Simulation summary

r²SCAN+rVV10 predicts that melt-quenched amorphous germanium-silicon-selenium (20 at.% Ge, 50 at.% Si and 30 at.% Se) (remark: a learned potential made the glass) has an optical dielectric constant of 11.8 and a static dielectric constant κ of 13.8.